DFT results

(SF3)(BF4) (R3m) / a learned potential, harmonic, at constant volume, without any electrons' part, on a structure that the potential relaxed and DFT didn't / MLIP harmonic CV(298 K): 153.9 J/(mol K)